{"compound": "B4CaNb", "space_group": "P6/mmm, no. 191", "method": "PET-MAD-S 1.6 (machine-learned potential)", "conventional cell volume [Å³]": 62.18, "number of atoms in the cell": 6, "volume per atom [Å³]": 10.36}
{"compound": "Al4Au3Ga2La3", "space_group": "Cm, no. 8", "method": "DFT (PBEsol)", "conventional cell volume [Å³]": 522.8, "number of formula units Z": 2}
{"compound": "IrVO5", "space_group": "C2/c", "method": "r2SCANh", "conventional cell volume [Å³]": 365.1, "number of formula units Z": 4}
{"compound": "Cd2MgS3", "space_group": "I-4m2, no. 119", "method": "r2SCAN meta-GGA", "conventional cell volume [Å³]": 293.4, "number of formula units Z": 2}
{"compound": "Ba2Fe4P3Br3", "space_group": "Amm2", "method": "DFT (PBEsol)", "conventional cell volume (Z = 2) [Å³]": 529.9}
{"compound": "LuOSi", "space_group": "R-3m, no. 166", "method": "r2SCAN meta-GGA", "conventional cell volume (hexagonal axes) [Å³]": 291.9, "number of atoms in the cell": 18}
{"compound": "La3RhSe2", "space_group": "I4/mmm, no. 139", "method": "r2SCAN+rVV10", "conventional cell volume (12 atoms) [Å³]": 333.6}
{"compound": "As2Cu2MnSr", "space_group": "P4/nmm, no. 129", "method": "r2SCAN meta-GGA", "conventional cell volume [Å³]": 229.9, "number of atoms in the cell": 12, "volume per atom [Å³]": 19.16}
{"compound": "Co2CuTi3", "space_group": "P4/mmm, no. 123", "method": "optPBE-vdW", "remark": "doubtful", "conventional cell volume [Å³]": 82.15, "number of atoms in the cell": 6}
{"compound": "HfTiO4 (hafnium titanate)", "space_group": "C2/m, no. 12", "method": "MACE-MPA-0+D3(BJ) (machine-learned potential)", "conventional cell volume (24 atoms) [Å³]": 306.9, "volume per atom [Å³]": 12.79}
{"compound": "cerussite (lead(II) carbonate)", "space_group": "Pnma, no. 62", "method": "MACE-MPA-0 (machine-learned potential)", "conventional cell volume (Z = 4) [Å³]": 287.2, "volume per atom [Å³]": 14.36}
{"compound": "Bi2I2SSe", "space_group": "Pmc21, no. 26", "method": "DFT (PBEsol)", "conventional cell volume [Å³]": 372.2, "number of formula units Z": 2}
{"compound": "BeS2Zn", "space_group": "P3m1, no. 156", "method": "DFT (PBEsol)", "conventional cell volume [Å³]": 66.74, "number of atoms in the cell": 4}
{"compound": "PtReSe4", "space_group": "P2/m, no. 10", "method": "optB88-vdW", "conventional cell volume [Å³]": 131.4, "number of formula units Z": 1}
{"compound": "paramontroseite vanadium(IV) oxide", "method": "r2SCAN meta-GGA", "conventional cell volume (Z = 4) [Å³]": 126.6}
{"compound": "NbO4Ti", "space_group": "Cmmm, no. 65", "method": "DFT (PBEsol)", "conventional cell volume [Å³]": 132.2, "number of formula units Z": 2}
{"compound": "6R-TaS2", "space_group": "R3m", "method": "PBE+D3(BJ)", "conventional cell volume (hexagonal axes, Z = 6) [Å³]": 331.6}
{"compound": "OSnZn3", "space_group": "Pm-3m, no. 221", "method": "DFT-LDA", "conventional cell volume (Z = 1) [Å³]": 74.94}
{"compound": "AgAlSe4Zn2", "space_group": "Fmm2, no. 42", "method": "HSE06 hybrid DFT", "conventional cell volume (32 atoms) [Å³]": 764.6, "volume per atom [Å³]": 23.89}
{"compound": "AuCuMgSn", "space_group": "F-43m, no. 216", "method": "rev-vdW-DF2", "conventional cell volume [Å³]": 289.3, "number of formula units Z": 4}
{"compound": "F6Fe2Li", "space_group": "P321, no. 150", "method": "r2SCAN+U", "conventional cell volume [Å³]": 307.3, "number of formula units Z": 3}
{"compound": "Au2In2Sr", "space_group": "Pnma, no. 62", "method": "r2SCAN+rVV10", "conventional cell volume (20 atoms) [Å³]": 486.8}
{"compound": "IrRu2Ti3", "space_group": "I4/mmm, no. 139", "method": "CHGNet 0.3.0 (machine-learned potential)", "conventional cell volume [Å³]": 355.8, "number of atoms in the cell": 24}
{"compound": "AuBiCa2", "space_group": "Fm-3m, no. 225", "method": "r2SCAN meta-GGA", "conventional cell volume [Å³]": 434.7, "number of formula units Z": 4}
{"compound": "NaSrZnBi", "space_group": "Imm2", "method": "PET-OMat-S (machine-learned potential)", "conventional cell volume [Å³]": 243.3, "number of atoms in the cell": 8}
{"compound": "GeSeU", "space_group": "I4/mmm, no. 139", "method": "r2SCAN meta-GGA", "conventional cell volume (12 atoms) [Å³]": 271.3}
{"compound": "Fe2Ir3Sn", "space_group": "P-3m1", "method": "r2SCAN meta-GGA", "conventional cell volume [Å³]": 88.14, "number of atoms in the cell": 6}
{"compound": "Hf2NRu", "space_group": "Immm, no. 71", "method": "HSE06 hybrid DFT", "conventional cell volume [Å³]": 125.4, "number of formula units Z": 2, "volume per atom [Å³]": 15.68}
{"compound": "BiLaPb6", "space_group": "Fm-3m, no. 225", "method": "r2SCAN meta-GGA", "conventional cell volume (32 atoms) [Å³]": 993.9}
{"compound": "SiGe", "space_group": "P63/mmc", "method": "MS2", "conventional cell volume (4 atoms) [Å³]": 70.12}
{"compound": "Mo3PtV4", "space_group": "P4/mmm, no. 123", "method": "r2SCAN meta-GGA", "conventional cell volume (Z = 1) [Å³]": 113.8}
{"compound": "NdPdScTe3", "space_group": "P21/m", "method": "r2SCAN+rVV10", "conventional cell volume (12 atoms) [Å³]": 318.0, "volume per atom [Å³]": 26.50}